DFT results

Q: What does r²SCAN give for tetragonal Hf2NbZn intermetallic (P4/mmm, No. 123)?
A: The unit cell volume (Z = 1) is 75.20 Å³.

Task: estimate the r²SCAN result for monoclinic BaPt2SnSb (barium platinum tin antimonide) (P21/m, No. 11).
Answer: unit cell volume 241.7 Å³ and number of formula units Z 2

Task: estimate the GGA-PBEsol result for rhombohedral ZrSi3C2Ge2 (R3m, No. 160).
Answer: unit cell volume (hexagonal axes, Z = 3) 356.4 Å³ and volume per atom 14.85 Å³

Task: estimate the HISS result for monoclinic Ca4Au2SbP (P2/m, No. 10).
Answer: unit cell volume (8 atoms) 197.8 Å³

Task: estimate the GGA-PBEsol result for tetragonal MgHf4Zr5 intermetallic (P4/mmm, No. 123).
Answer: unit cell volume 220.2 Å³, number of formula units Z 1 and volume per atom 22.02 Å³

Q: What does GGA-PBEsol give for rhombohedral ScLuO3 (scandium lutetium oxide) (R-3c, No. 167)?
A: The unit cell volume (hexagonal axes, 30 atoms) is 387.5 Å³.

Q: What does SevenNet-l3i5 (machine-learned potential) give for triclinic copper tungstate (remark: not the ground state)?
A: The unit cell volume (Z = 2) is 142.4 Å³.

Task: estimate the MACE-MPA-0+D3(BJ) (machine-learned potential) result for trigonal Ga2AlP2N (P3m1, No. 156).
Answer: unit cell volume (6 atoms) 101.9 Å³

Q: What does GGA-PBEsol give for zinc-blende CdS (F-43m)?
A: The unit cell volume (8 atoms) is 198.4 Å³.

Q: What does r²SCAN give for trigonal ZrCuAu2Zn2 intermetallic (P-3m1, No. 164)?
A: The unit cell volume (6 atoms) is 98.46 Å³.

Q: What does GGA-PBE give for monoclinic HfVO4 (hafnium vanadium oxide) (P21/m, No. 11)?
A: The unit cell volume is 219.9 Å³ and the number of atoms in the cell is 12.

Task: estimate the r²SCAN result for Rb4InHf2SnTaO12 (P3m1).
Answer: unit cell volume (Z = 1) 300.1 Å³ and volume per atom 14.29 Å³

Q: What does GGA-PBE give for α-magnesium antimonide?
A: The unit cell volume (Z = 1) is 133.0 Å³.

Task: estimate the GGA-PBE result for orthorhombic In2GaSb3 (indium gallium antimonide) (Cmc21, No. 36).
Answer: unit cell volume (Z = 4) 820.6 Å³

Task: estimate the HSE result for Mn3HgS4 (Pmm2) (remark: not the ground state).
Answer: unit cell volume (8 atoms) 188.4 Å³

Task: estimate the r2SCAN+U result for tetragonal Li2CrF4 (lithium chromium fluoride) (P4/mcc, No. 124).
Answer: unit cell volume 199.2 Å³, number of atoms in the cell 14 and volume per atom 14.23 Å³

Q: What does r²SCAN give for orthorhombic Mg2CrGa3 intermetallic (Cmcm, No. 63)?
A: The unit cell volume is 412.8 Å³, the number of formula units Z is 4 and the volume per atom is 17.20 Å³.

Task: estimate the r2SCAN+rVV10 result for VSbO5 (P212121).
Answer: unit cell volume (28 atoms) 421.1 Å³

Task: estimate the r²SCAN result for monoclinic Co3SnO6 (cobalt tin oxide) (P2/m, No. 10).
Answer: unit cell volume (Z = 1) 102.3 Å³

Q: What does PET-OMat-S (machine-learned potential) give for rhombohedral AgCo intermetallic (R-3m, No. 166)?
A: The unit cell volume (hexagonal axes) is 87.00 Å³, the number of formula units Z is 3 and the volume per atom is 14.50 Å³.

Q: What does r2SCAN+rVV10 give for rhombohedral Ba5Ru2O9I2 (R3m, No. 160)?
A: The unit cell volume (hexagonal axes, 54 atoms) is 1186 Å³.

Task: estimate the r²SCAN result for trigonal Zr2CoCuSn2 intermetallic (P3m1, No. 156).
Answer: unit cell volume (Z = 1) 112.1 Å³

Q: What does r2SCAN+rVV10 give for orthorhombic HfRh intermetallic (Cmcm, No. 63)?
A: The unit cell volume (Z = 4) is 138.8 Å³.

Q: What does GGA-PBEsol give for Cd2Hg2SSe3 (Pm)?
A: The unit cell volume is 222.0 Å³ and the number of atoms in the cell is 8.